Fe2S4V (Pm) was studied in r2SCAN, where its cell volume V (Z = 2) equals 221.5 Å³ and its volume per atom equals 15.82 Å³.
Within r2SCAN+SOC, Pt2SiTi3 (P4/mmm) is found to have a unit cell volume (6 atoms) of 89.36 Å³.
Within r2SCAN, Al2Ni (Fm-3m) is found to have a volume of the unit cell of 179.3 Å³ and a number of formula units Z of 4.
Within r2SCANh, Tc2Pt2B (P3m1) is found to have a cell volume V of 65.05 Å³ and a number of atoms in the cell of 5.
Within HSE06, Bi3Co2MnS6 (C2/m) (remark: doubtful) is found to have a unit cell volume (24 atoms) of 493.2 Å³.
BaIr2O6 (P-31m) was studied in r2SCAN, where its unit cell volume (Z = 1) equals 135.9 Å³ and its volume per atom equals 15.10 Å³.
Bi4Cs4SnZr (I222) was studied in HSE06, where its cell volume V equals 989.0 Å³ and its number of atoms in the cell equals 20.
Within PBE, ordered Sn0.5Si0.5O2 (P21) is found to have a unit cell volume (24 atoms) of 437.6 Å³.
C5H6ClN3O3 (P21/c) was studied in r2SCAN+rVV10, where its unit-cell volume equals 716.4 Å³ and its number of atoms in the cell equals 72.
HfLi (P-6m2) was studied in PBE, where its unit cell volume equals 41.47 Å³ and its number of formula units Z equals 1.
GeGaSbS (P3m1) was studied in r2SCAN+D3(BJ)-ATM, where its unit cell volume equals 104.0 Å³ and its number of atoms in the cell equals 4.
AuPdSn4 (I-4m2) was studied in r2SCAN, where its cell volume V (Z = 2) equals 279.2 Å³.